First-principles data

crystal  symmetry  method  enthalpy of formation [eV/atom]  experiment
kesterite Ag₂ZnSiSe₄  -  DFT-r2SCAN  -0.47  -
orthorhombic Ca₂LaGa₄  Immm, no. 71  DFT-r2SCAN  -0.66  -
tetragonal Ca₂AgIn₇  P4̄m2, no. 115  DFT-r2SCAN  -0.31  -
cubic ZrPtZn₂  F4̄3m, no. 216  SevenNet-l3i5 (machine-learned potential)  -0.56  -
rhombohedral KAlSbH  R3m, no. 160  DFT-r2SCAN  -0.45  -
FeTiTe3  P21/m  r2SCAN+rVV10  -0.51  -
cubic Au₆SiBi₂  Fm3̄m, no. 225  DFT-r2SCAN  0.09  -
NpCl3  P63/m  r2SCAN+rVV10  -2.53  formation enthalpy = -904 kJ/mol (hexagonal, 298 K)
monoclinic CdZn₇P₈Se₈S₁₆  C2, no. 5  r2SCAN+D4  -0.48  -
tetragonal SrAgF₄  I4/mcm, no. 140  PET-MAD-S 1.6 (machine-learned potential)  -2.77  -
Ni2Be  I4/mmm  DFT-r2SCAN  -0.28  -
tetragonal HfFeRhIn  P4̄2m, no. 111  DFT-PBEsol  -0.47  -